DFT results

Sr2PdPt3Sb4 (P-4m2) by r²SCAN → energy above the convex hull 0.0 meV/atom, E_coh 4.35 eV per atom, total DOS at the Fermi energy 0.49 per eV per atom, γ_bare 11.6 mJ/(mol K²), D_calc 9.61 g/cc, SOC-corrected formation energy -0.836 eV per atom
NaCl-type yttrium bismuthide (YBi) by r2SCAN+rVV10, harmonic → high-to-low edge ratio of the lowest-lying vibrational band gap at the r2SCAN level (1 if no gap opens) 1.11, vibrational zero-point energy at the r²SCAN level 19.9 meV/atom, r²SCAN-calculated S_vib at 298 K 87.6 J/(mol K)